Calculated properties

Q: What does r2SCAN+rVV10 give for NiAg4Te4 (P21/c)?
A: The conventional cell volume is 1642 Å³, the number of formula units Z is 8 and the volume per atom is 22.81 Å³.